Computed values

According to M06-2X, Tl2Ag2SeS [P21/m] (2 + 2 superlattice) has a median energy of the optical transitions of 6.764 eV.

At the r²SCAN level, trigonal V2EuRb3O8 [P-3m1, no. 164] shows a volume of 18 Å³/atom.

According to r2SCAN+SOC, Au_Ag in orthorhombic Zn8Ag2Ir [Immm, no. 71] (1 of 8 replaced) (remark: doubtful: it includes the strain energy of another functional's geometry) has a substitution energy of -0.7 eV.

At the r2SCAN+rVV10 level, monoclinic KRb5I6 [C2/m, no. 12] shows a computed band gap of 4.4 eV.

According to r²SCAN, tetragonal In4IrMg [I4/mcm, no. 140] has an interband ε2 (0.5 eV) of 64, an interband ε2 (0.75 eV) of 47, an interband ε2 (1 eV) of 36, an interband ε2 (1.25 eV) of 25, an interband ε2 (1.5 eV) of 20 and an interband ε2 (2 eV) of 17.

At the r2SCAN+rVV10 level, stannite Cu2ZnSiTe4 [I-42m] shows a rms displacement at 298 K (Te, c) of 0.099 Å and a rms displacement at 298 K (Te, perpendicular to c) of 0.101 Å.

At the HSE06 level, In substituting for Ge in GeSi11 [R3] (1 in 4) (remark: doubtful) shows a substitution energy of 1.5 eV.

At the r²SCAN level, rhombohedral ZnAg2Sr4 [R-3m, no. 166] shows a formation energy of -0.2 eV/atom.

According to optB88-vdW, tetragonal ZnPtTi4 [P4/mmm, no. 123] has a density of states within about 0.2 eV of the Fermi level of 0.741 states/eV per atom.

According to r2SCAN+rVV10, monoclinic In2Tl3KI6 [C2/m, no. 12] has a mean electron effective mass of 0.37 m_e.

According to r²SCAN, hexagonal Al3PtSc3Ge2 [P-62m, no. 189] has a volume of 17 Å³/atom.

According to r²SCAN, ZnMnSe2 [P3m1] has a mean on site force constant (Zn) of 89 N/m, a mean on site force constant (Mn) of 107 N/m and a mean on site force constant (Se) of 126 N/m.

According to r²SCAN, orthorhombic CuBaTe2O7 [Ama2, no. 40] has a rms displacement at 298 K (Ba, a) of 0.089 Å, a rms displacement at 298 K (Ba, b) of 0.092 Å, a rms displacement at 298 K (Ba, c) of 0.080 Å, a rms displacement at 298 K (Cu, a) of 0.065 Å, a rms displacement at 298 K (Cu, b) of 0.097 Å and a rms displacement at 298 K (Cu, c) of 0.068 Å.

According to r²SCAN, cubic Tc2WZr [Fm-3m, no. 225] has a net magnetic moment of 0.0 μB/atom.

According to r2SCAN+SOC, hexagonal Ni6HfGe6 [P6/mmm, no. 191] (-1.5% isotropic strain within the (0001) plane) has a density of states within about 0.4 eV of the Fermi level of 0.556 states/eV per atom, an energy relative to the unstrained cell of 6.031 meV/atom and a mean in-plane stress, positive in tension of -5.013 GPa.

At the r²SCAN level, orthorhombic Al5Ru6Sc [Immm, no. 71] shows a volume of 14 Å³/atom.